Simulation summary

L21 NbRu2Al by PET-OMAD-S (machine-learned potential) -> lowest optical-branch frequency at the BZ center (negative for an imaginary mode) 204.7 cm^-1, mean linear thermal expansivity at 300 K 6.441 10⁻⁶/K, Grüneisen parameter at 300 K 1.701, isobaric heat capacity at 300 K 91.08 J/(mol K), entropy at 298.15 K 102.24 J/(mol K)
2H-copper scandium oxide (CuScO2) by GGA-PBEsol -> lowest optical-branch frequency at the BZ center (negative for an imaginary mode) 49.91 cm^-1, mean linear thermal expansivity at 300 K 2.282 10⁻⁶/K, linear thermal expansivity normal to the c-axis at 300 K 5.133 10⁻⁶/K, linear thermal expansion coefficient parallel to the c axis at 300 K -3.420 10⁻⁶/K, Grüneisen parameter at 300 K 0.375, isobaric heat capacity at 300 K 78.60 J/(mol K)
rhombohedral CdZnS2 in R3m by GGA-PBEsol -> lowest optical-branch frequency at the BZ center (negative for an imaginary mode) 52.19 cm^-1, mean linear thermal expansivity at 300 K 5.776 10⁻⁶/K, Grüneisen parameter at 300 K 0.676, isobaric heat capacity at 300 K 91.76 J/(mol K), entropy at 298.15 K 131.44 J/(mol K)
orthorhombic TaPd2 in Immm by PET-OMAD-S (machine-learned potential) -> lowest optical-branch frequency at the BZ center (negative for an imaginary mode) 116.0 cm^-1, mean linear thermal expansivity at 300 K 9.395 10⁻⁶/K, Grüneisen parameter at 300 K 2.320, isobaric heat capacity at 300 K 73.17 J/(mol K), entropy at 298.15 K 108.21 J/(mol K)